Simulation summary

r2SCAN meta-GGA gives monoclinic K₂CaCu₆O₂(AsO₄)₄ [C2] a net spin moment of 0.00 μB/atom. HSE06 hybrid DFT predicts that L12 YPd₃ [Pm-3m] has a net spin moment of 0.00 μB/atom. r2SCAN+rVV10 gives orthorhombic BaNiUSe₃ [Cmcm] a net spin moment of 0.33 μB/atom. PBEsol+SOC gives trigonal Nd₂CN₂O₂ [P-3m1] a net spin moment of 0.84 μB/atom.